With r²SCAN, we obtain for Ta4Rh5Sb5 in I-4 a cell volume per atom of 20.6 Å^3/atom. Calculations on Ag₂NaCsTe₂ in #164 with GGA-PBEsol yield a lowest q = 0 optical phonon frequency ν_opt (minus sign if imaginary) of 34.36 cm^-1. Calculations on AgC2N3 in Pnma with DFT-LDA yield a calculated Eg of 3.37 eV. With r²SCAN, we obtain for Ga₂AuNi₂ in #127 a cell volume per atom of 13.3 Å^3/atom. With r²SCAN, we obtain for the Zr₀.₉Mg₀.₁O₁.₉–GaN interface (remark: a learned potential made the glass) a mass density of the insulator of 5.199 g/cm^3 and an optical permittivity of the dielectric of 4.479. Calculations on FeSb₂O₆ in #136 with r2SCAN+U yield a square root of the per-axis mean-square displacement (MSD) of Fe at 298 K of 0.064 Å, a square root of the per-axis mean-square displacement (MSD) of Sb at 298 K of 0.050 Å and a square root of the per-axis mean-square displacement (MSD) of O at 298 K of 0.073 Å. With HSE, we obtain for NpCl₂F₅ in #2 a calculated Eg of 1.76 eV. With r²SCAN, we obtain for Ho₂Na₂B₂TeO₁₀ in #14 (remark: 4f levels left out) a formation energy relative to the convex hull of 0.0 meV/atom, a theoretical density of 5.62 g/cm^3 and a formation enthalpy with spin-orbit coupling of -2.660 eV per atom. Calculations on In₂AgSc in #123 with r²SCAN yield a Vzz(In) of 11.1 ×10²¹ V/m², an EFG asymmetry (In) of 0.01, an absolute value of the nuclear quadrupole coupling constant of indium of 208 MHz and a highest-frequency In NQR line of 34.7 MHz. Calculations on RhZr₃N in #63 with r²SCAN yield a bulk modulus of 172 GPa. Calculations on Mg2Zn3CdSe2Te4 in C2 with HSE yield a calculated lowest direct band-gap energy E_dir of 2.076 eV. Calculations on Ga₅Ag₃La₂ in #72 with r²SCAN yield a spectral width of the hyperbolic regime of 0.00 eV and an average imaginary part of the interband relative permittivity (800–2500 nm) of 37. With r2SCAN+rVV10, we obtain for FeLaC in #69 an elastic stiffness constant C44 of 4.4 GPa, an elastic stiffness constant C55 of 3.7 GPa and an elastic stiffness constant C66 of 59.8 GPa. With r2SCAN+rVV10 shifted to the HSE06 gap, we obtain for Rb₃BrClF in #11 a direct absorption onset at α = 1 μm⁻¹ of 5.96 eV, a calculated absorption onset relative to the band gap of 0.06 eV, a direct absorption onset at α = 10 μm⁻¹ of 6.90 eV, an α_direct at λ = 589 nm of 0.00 per μm and a limiting efficiency of a 0.5-micrometre-thick solar cell based on the direct absorption spectrum of 0.0 %. With r²SCAN, we obtain for Ba2Pd4SbAs3 in P-4m2 a wavelength of the reflectance dip of 470 nm and a reflectivity at the dip of 21 %. With r²SCAN, we obtain for Al₆ZnCa₂ in #12 an ε1 at 633 nm of -12 and an imaginary dielectric function ε2(633 nm) of 33.